Simulation summary

Q: What does the Boltzmann equation for a metal (r2SCAN, scaled by Ziman's formula, with PBEsol's spin-orbit correction) give for AuCu3-type LuGa₃?
A: The electron-phonon resistivity at 77 K in the Ziman approximation is 2.38 μΩ·cm.